Computed values

AgIn2AsTe2 (I-4m2) / HSE06 hybrid DFT / conventional cell volume: 386.0 Å³ / number of atoms in the cell: 12
CuCoAuSe3 (P21/m) / r2SCAN+rVV10 / conventional cell volume: 449.5 Å³ / number of atoms in the cell: 24 / volume per atom: 18.73 Å³
Hg2Be4S3Se3 (P3m1) / vdW-DF3-opt2 / conventional cell volume: 231.4 Å³ / number of atoms in the cell: 12 / volume per atom: 19.28 Å³
Sc4Rh3Cu (P4/mmm) / MACE-MPA-0 (machine-learned potential) / conventional cell volume (Z = 1): 135.4 Å³
BaPdAgGa (R3m) / DFT (PBEsol) / conventional cell volume (hexagonal axes): 290.5 Å³ / number of atoms in the cell: 12
AlHAsO4(OH) (Cm) / r2SCAN+rVV10 / conventional cell volume (18 atoms): 153.0 Å³
PtO (P42/mmc) / r2SCAN+rVV10 / conventional cell volume: 50.96 Å³ / number of atoms in the cell: 4
SrMn2As2 (P-3m1) / DFT (PBEsol) / conventional cell volume: 105.2 Å³ / number of atoms in the cell: 5
hexagonal GST124 (R-3m) / r2SCAN+D4 / conventional cell volume (hexagonal axes): 654.6 Å³ / number of atoms in the cell: 21
orthorhombic magnesium tin nitride / PET-OMAD-S+D3(BJ) (machine-learned potential) / conventional cell volume (16 atoms): 218.1 Å³
TiMoCSi (R3m) / PET-MAD-S 1.6 (machine-learned potential) / conventional cell volume (hexagonal axes): 154.2 Å³ / number of formula units Z: 3 / volume per atom: 12.85 Å³
Sr2Zr7O16 (P-1) / r2SCAN meta-GGA / conventional cell volume: 317.2 Å³ / number of formula units Z: 1